Computed values

According to HSE06 hybrid DFT, Cl on O's site next to interstitial H in alpha-Al2O3 (space group R-3c) has a pairing energy for E_F = E_v + E_g/2 (positive if bound) of 0.29 eV and a pairing energy for neutral pair from neutral constituents (positive if bound) of 4.04 eV. At the r2SCAN meta-GGA level, the V_{Si}–V_{C} complex in 3C-silicon carbide (space group F-43m) (remark: v_Si can rearrange into a lower defect) shows a pairing energy for (V_{C}-V_{Si})^{•} formed from V_{C}^{••} + V_{Si}′ (positive if bound) of 3.11 eV, a pairing energy for (V_{C}-V_{Si})^{×} formed from V_{C}^{•} + V_{Si}′ (positive if bound) of 3.68 eV and a pairing energy for (V_{C}-V_{Si})′ formed from V_{C}^{×} + V_{Si}′ (positive if bound) of 3.49 eV. According to HSE06 hybrid DFT, the Cl_{i}–Sb_{Si} complex in diamond cubic silicon has a pairing energy for (Sb_{Si}-Cl_{i})^{×} formed from Sb_{Si}^{•} + Cl_{i}^{×} + e⁻ (positive if bound) of 0.49 eV. According to HSE06 hybrid DFT, Al on Zn's site next to a vacancy of Zn in zinc-blende ZnSe (space group F-43m) (remark: the host may rearrange around Al_Zn–v_Zn(+1)) has a pairing energy for (Al_{Zn}-V_{Zn})^{•} formed from Al_{Zn}^{•} + V_{Zn}^{×} (positive if bound) of 0.28 eV. According to HSE06 hybrid DFT, the O_{N}–As_{N} complex in wurtzite gallium nitride has a pairing energy for p-type limit, E_F = E_v (positive if bound) of -0.26 eV, a pairing energy for E_F = E_v + E_g/2 (positive if bound) of 0.08 eV, a pairing energy for n-type limit, E_F = E_c (positive if bound) of 0.08 eV and a pairing energy for neutral pair from neutral constituents (positive if bound) of 0.08 eV. At the HSE06 hybrid DFT level, the Ti_{Hf}–Al_{Hf} complex in baddeleyite-type hafnium oxide shows a pairing energy for (Al_{Hf}-Ti_{Hf})^{×} formed from Al_{Hf}^{×} + Ti_{Hf}^{×} (positive if bound) of 0.16 eV, a pairing energy for (Al_{Hf}-Ti_{Hf})′ formed from Al_{Hf}′ + Ti_{Hf}^{×} (positive if bound) of 0.13 eV, a pairing energy for (Al_{Hf}-Ti_{Hf})′′ formed from Al_{Hf}′ + Ti_{Hf}′ (positive if bound) of -0.12 eV and a pairing energy for (Al_{Hf}-Ti_{Hf})′′′ formed from Al_{Hf}′ + Ti_{Hf}′′ (positive if bound) of -0.20 eV. At the PBE0 level, the Sr_{Hf}–Sc_{Hf} complex in HZO (HfZrO4) (space group Pc) (compositionally ordered alloy) shows a pairing energy for (Sc_{Hf}-Sr_{Hf})^{×} formed from Sc_{Hf}^{×} + Sr_{Hf}^{×} (positive if bound) of 0.72 eV, a pairing energy for (Sc_{Hf}-Sr_{Hf})′ formed from Sc_{Hf}′ + Sr_{Hf}^{×} (positive if bound) of 0.57 eV and a pairing energy for (Sc_{Hf}-Sr_{Hf})′′′ formed from Sc_{Hf}′ + Sr_{Hf}′′ (positive if bound) of -0.26 eV. According to PBE0, the N_{O}–As_{Ge} complex in rutile germanium dioxide (remark: As_Ge–N_O(+6) may not be converged; the host may rearrange around As_Ge–N_O(+6); N_O(+5) can rearrange into a lower defect; N_O(+5) may not be converged; the host may rearrange around N_O(+5)) has a pairing energy for (As_{Ge}-N_{O})^{••••••} formed from As_{Ge}^{•} + N_{O}^{•••••} (positive if bound) of -0.77 eV. At the HSE06 hybrid DFT level, the N_{O}–F_{O} complex in rutile tin dioxide (space group P42/mnm) shows a pairing energy for E_F = E_v + E_g/2 (positive if bound) of 0.14 eV, a pairing energy for n-type limit, E_F = E_c (positive if bound) of 0.73 eV and a pairing energy for neutral pair from neutral constituents (positive if bound) of 1.09 eV. At the HSE06 hybrid DFT level, the N_{O}–Ga_{Zn} complex in IGZO (InGaZnO4) (space group P2/m) (compositionally ordered alloy) shows a pairing energy for (Ga_{Zn}-N_{O})^{•} formed from Ga_{Zn}^{•} + N_{O}^{×} (positive if bound) of 0.13 eV and a pairing energy for (Ga_{Zn}-N_{O})^{×} formed from Ga_{Zn}^{•} + N_{O}′ (positive if bound) of 0.87 eV. At the PBE0 level, the S_{O}–Na_{Zn} complex in wurtzite zinc oxide (space group P63mc) (remark: a level of Na_Zn may be missing) shows a pairing energy for (Na_{Zn}-S_{O})′ formed from Na_{Zn}′ + S_{O}^{×} (positive if bound) of -0.16 eV. At the HSE06 hybrid DFT level, C on O's site next to Ga on Zr's site in monoclinic ZrO2 (space group P21/c) shows a pairing energy for (C_{O}-Ga_{Zr})^{••} formed from C_{O}^{•••} + Ga_{Zr}′ (positive if bound) of 2.51 eV, a pairing energy for (C_{O}-Ga_{Zr})^{•} formed from C_{O}^{••} + Ga_{Zr}′ (positive if bound) of 2.36 eV and a pairing energy for (C_{O}-Ga_{Zr})′′′ formed from C_{O}′′ + Ga_{Zr}′ (positive if bound) of 0.27 eV. At the r2SCAN meta-GGA level, the Cu_{i}–C_{Si} complex in alpha-quartz silica (space group P3221) (remark: C_Si–Cu_i can rearrange into a lower defect) shows a pairing energy for (C_{Si}-Cu_{i})^{••} formed from C_{Si}^{×} + Cu_{i}^{••} (positive if bound) of 0.87 eV, a pairing energy for (C_{Si}-Cu_{i})^{•} formed from C_{Si}^{×} + Cu_{i}^{•} (positive if bound) of 0.23 eV and a pairing energy for (C_{Si}-Cu_{i})^{×} formed from C_{Si}^{×} + Cu_{i}^{×} (positive if bound) of 2.07 eV. At the HSE06 hybrid DFT level, the Li_{Ga}–Ca_{Ga} complex in β-gallium oxide (space group C2/m) shows a pairing energy for (Ca_{Ga}-Li_{Ga})^{×} formed from Ca_{Ga}′ + Li_{Ga}^{•} (positive if bound) of 1.56 eV, a pairing energy for (Ca_{Ga}-Li_{Ga})′ formed from Ca_{Ga}′ + Li_{Ga}^{×} (positive if bound) of 0.96 eV, a pairing energy for (Ca_{Ga}-Li_{Ga})′′ formed from Ca_{Ga}′ + Li_{Ga}′ (positive if bound) of 0.11 eV and a pairing energy for (Ca_{Ga}-Li_{Ga})′′′ formed from Ca_{Ga}′ + Li_{Ga}′′ (positive if bound) of -0.88 eV.